{"formula": "YRuSi", "sg": "P4/nmm", "xc": "vdW-DF-cx", "unit cell volume [Å³]": 112.8, "number of formula units Z": 2}
{"formula": "K2Ba5Mg4Mn8As12", "sg": "P-3m1", "xc": "r2SCAN+rVV10", "unit cell volume (Z = 1) [Å³]": 796.4}
{"formula": "Hf2GeSiO8", "sg": "P3m1", "xc": "MACE-MPA-0 (machine-learned potential)", "cell volume [Å³]": 290.8, "number of atoms in the cell": 12}
{"formula": "LaPtAs", "sg": "P63/mmc", "xc": "r2SCAN+SOC", "conventional cell volume (Z = 2) [Å³]": 135.2}
{"formula": "Ca4N2Se", "sg": "Cmcm", "xc": "PBEsol", "unit cell volume (Z = 4) [Å³]": 540.6}
{"formula": "Zn2AlAsN4", "sg": "I-4", "xc": "r2SCANh", "volume of the conventional unit cell (Z = 2) [Å³]": 176.8, "volume per atom [Å³]": 11.05}
{"formula": "Hf5ZrN6", "sg": "C2/m", "xc": "MACE-MPA-0 (machine-learned potential)", "volume of the unit cell [Å³]": 282.0, "number of atoms in the cell": 24}
{"formula": "CuInSnS4", "sg": "P4122", "xc": "r²SCAN", "unit-cell volume (28 atoms) [Å³]": 581.8}